CaHOBr in P63mc by r²SCAN → E<sub>f</sub> -2.2 eV/atom
SiTe (silicon monotelluride) in C2 by r2SCAN+rVV10 → mean atoms-in-molecules (AIM) charge on Si 0.51 e, mean atoms-in-molecules (AIM) charge on Te -0.51 e